First-principles data

* SrB4Se7 (Pmn2_1, orthorhombic): r2SCAN average Bader charge of Sr 1.58 e, average Bader charge of B 0.80 e, average Bader charge of Se -0.68 e
* CsRbGeTe3 (C2/m): r²SCAN+rVV10 average Bader charge of Cs 0.78 e, average Bader charge of Rb 0.80 e, average Bader charge of Ge 0.48 e, average Bader charge of Te -0.69 e
* Y3Ni4Ga4 (I-43m, cubic): r2SCAN average Bader charge of Y 1.59 e, average Bader charge of Ni -0.66 e, average Bader charge of Ga -0.53 e
* AgZr4S8 (F-43m, cubic): r2SCAN average Bader charge of Ag 0.51 e, average Bader charge of Zr 2.15 e, average Bader charge of S -1.14 e
* Nb6MoSn (Pm-3): r2SCAN average Bader charge of Nb 0.33 e, average Bader charge of Mo -0.90 e, average Bader charge of Sn -1.06 e
* Mg2NbRh3 (P-3m1): r2SCAN average Bader charge of Mg 1.59 e, average Bader charge of Nb 1.31 e, average Bader charge of Rh -1.50 e
* NbV2Al4 (I4/mmm): r2SCAN average Bader charge of Nb 0.41 e, average Bader charge of V 0.29 e, average Bader charge of Al -0.25 e
* VRhPdAu (P4mm): r2SCAN average Bader charge of V 1.18 e, average Bader charge of Rh -0.55 e, average Bader charge of Pd -0.45 e, average Bader charge of Au -0.18 e